First-principles data

formula	space group	functional	result
AlMoGe	P3_212, No. 153	PET-OMat-S (machine-learned potential)	cell volume (9 atoms) 136.9 Å³; volume per atom 15.21 Å³
AlB3As4	R3m, No. 160	GFN1-xTB (tight binding)	cell volume (hexagonal axes, Z = 3) 360.6 Å³
Sn2Ir3Ba	P6/mmm, No. 191	r2SCAN meta-GGA	cell volume (Z = 1) 126.1 Å³
InCu2Ag	P-6m2, No. 187	PET-OMat-S (machine-learned potential)	cell volume (Z = 1) 73.54 Å³
Cs3RbK2F6	C2/m	r2SCAN meta-GGA	cell volume 561.4 Å³; number of atoms in the cell 24
β-cristobalite SiO2	Fd-3m, No. 227	rigid-ion Morse (force field)	cell volume 408.2 Å³; number of formula units Z 8
CdIn6Ca2	P-3m1, No. 164	MACE-MPA-0 (machine-learned potential)	cell volume (9 atoms) 247.3 Å³
Sn8AuPd	C222, No. 21	DFT (PBE)	cell volume 513.2 Å³; number of atoms in the cell 20
Sc2MnBaS5	Pmc2_1, No. 26	r2SCAN meta-GGA	cell volume 1629 Å³; number of atoms in the cell 72
Ti2ZrHf2N5	I4/mmm, No. 139	DFT (PBEsol)	cell volume 214.9 Å³; number of formula units Z 2; volume per atom 10.75 Å³
Pt2BaSb2	C2/m, No. 12	MACE-MPA-0 (machine-learned potential)	cell volume (20 atoms) 499.3 Å³
Rb4HClBr2	P2/m, No. 10	DFT (PBEsol)	cell volume (Z = 1) 285.9 Å³; volume per atom 35.73 Å³
Mo3HfSe2Te6	P3m1, No. 156	r²SCAN+rVV10	cell volume 305.6 Å³; number of formula units Z 1; volume per atom 25.47 Å³
Cu2CaSi2	I4/mmm, No. 139	r2SCAN meta-GGA	cell volume 160.5 Å³; number of atoms in the cell 10; volume per atom 16.05 Å³
Pd2PtMg3	P4/mmm, No. 123	optB86b-vdW	cell volume 93.93 Å³; number of formula units Z 1; volume per atom 15.65 Å³
PdNiSi2	P21/m	DFT (PBE)	cell volume 109.5 Å³; number of formula units Z 2
Cd5S3Se2	R3m, No. 160	PET-OMat-S (machine-learned potential)	cell volume (hexagonal axes, 30 atoms) 828.1 Å³; volume per atom 27.60 Å³
Ca2W2N5	C2/m	r2SCAN meta-GGA	cell volume (Z = 2) 263.6 Å³
HgGdRbSe3	Cmcm, No. 63	PBE+U	cell volume (24 atoms) 761.8 Å³
AgBiSb2Te4	Cmmm	MACE-MPA-0 (machine-learned potential)	cell volume 497.9 Å³; number of formula units Z 2; volume per atom 31.12 Å³
SnAg3	Fm-3m, No. 225	LAK	cell volume (Z = 4) 336.0 Å³
alpha-WC	-	DFT (PBE)	cell volume 21.06 Å³; number of formula units Z 1
Al4Ga3InSr2Ba2	I4mm, No. 107	PBEsol+D3	cell volume 622.6 Å³; number of formula units Z 2; volume per atom 25.94 Å³
MgHgSe2	R3m	r²SCAN+rVV10	cell volume (hexagonal axes) 329.6 Å³; number of formula units Z 3